Compound & Space group & Method & Result \\
\hline
C12H19NO2 & Cc, no. 9 & r2SCAN+rVV10 & mean Bader basin volume (C) 7.4 Å³; mean Bader basin volume (H) 6.0 Å³; mean Bader basin volume (O) 16.8 Å³; mean Bader basin volume (N) 10.7 Å³ \\
Sr2Pt4Zn3Si & P-4m2 & r2SCAN & plasma frequency 4.48 eV; rms Fermi velocity 5.82 ×10⁵ m/s; resistivity times mean free path 15.4 ×10⁻¹⁶ Ω m²; lowest plasma frequency 2.84 eV; highest plasma frequency 5.10 eV; resistivity times mean free path along best axis 12.1 ×10⁻¹⁶ Ω m² \\